Simulation summary

Ge₃C (space group P-3m1) / GFN1-xTB (tight binding) / volume of the conventional unit cell 153.0 Å³ / number of atoms in the cell 8
FeIr₇ (space group Fm-3m) / mBEEF (remark: not the ground state) / cell volume V (Z = 4) 432.0 Å³
In₄Al₂N₄AsP (space group Cm) / SevenNet-0+D3(BJ) (machine-learned potential) / unit cell volume (Z = 2) 414.8 Å³
Mg₂ZnCdTe₄ (space group Pm) / OFR2 / volume of the conventional unit cell 255.1 Å³ / number of formula units Z 1 / volume per atom 31.88 Å³